Calculated properties

When La4MgRu9Rh6As48 (R-3) is calculated with DFT (r2SCAN), the conventional cell volume (hexagonal axes, Z = 3) is 3794 Å³.
We ran DFT (r2SCAN) on AgAu2Hf2NaO6 (No. 12) and found that its conventional cell volume (Z = 2) is 351.1 Å³.
When AgGaSn2 (P4/mmm) is calculated with r²SCAN+rVV10+SOC, the conventional cell volume is 87.55 Å³ and the number of formula units Z is 1.
We ran r²SCANh on EuPd2Si2 (I4/mmm) and found that its conventional cell volume (10 atoms) is 178.5 Å³.
We ran DFT-PBEsol on NaCu2 (Fd-3m) and found that its conventional cell volume is 360.2 Å³ and its number of atoms in the cell is 24.
When HfTiO4 (Pmn21) is calculated with DFT-PBE, the conventional cell volume (12 atoms) is 140.8 Å³.
When As4SiSnZn2 (No. 121) is calculated with r²SCAN+SOC, the conventional cell volume is 371.6 Å³, the number of atoms in the cell is 16 and the volume per atom is 23.22 Å³.
When HfSnO4 (P21/m) is calculated with DFT-PBEsol, the conventional cell volume is 138.9 Å³ and the number of atoms in the cell is 12.